DFT results

r2SCAN gives NbRu2Zn [P4/mmm] a Re εr at 633 nm wavelength of 19 and an absorptive part ε2 of the complex permittivity for 633 nm light of 26.
r2SCAN gives Al3 Au4 Hf1 [R-3m, rhombohedral] a Re εr at 633 nm wavelength of -4.3 and an absorptive part ε2 of the complex permittivity for 633 nm light of 28.
r2SCAN predicts that Zr3C2Bi [P63/mmc] has a Re εr at 633 nm wavelength of -6.3 and an absorptive part ε2 of the complex permittivity for 633 nm light of 15.
r2SCAN predicts that Ca1 Pd1 Sb1 [Pnma, orthorhombic] has a Re εr at 633 nm wavelength of 6.1 and an absorptive part ε2 of the complex permittivity for 633 nm light of 5.3.
r2SCAN predicts that Ge3 La1 Zn4 [P4/mmm, tetragonal] has a Re εr at 633 nm wavelength of -2.9 and an absorptive part ε2 of the complex permittivity for 633 nm light of 23.
r2SCAN gives Ca1 In5 Rh1 [P4/mmm, tetragonal] a Re εr at 633 nm wavelength of -12 and an absorptive part ε2 of the complex permittivity for 633 nm light of 24.
r2SCAN predicts that Nb2 Rh1 Ti5 [Fmm2, orthorhombic] has a Re εr at 633 nm wavelength of -1.6 and an absorptive part ε2 of the complex permittivity for 633 nm light of 25.
r2SCAN gives ScIrGa [Pnma] a Re εr at 633 nm wavelength of 0.31 and an absorptive part ε2 of the complex permittivity for 633 nm light of 18.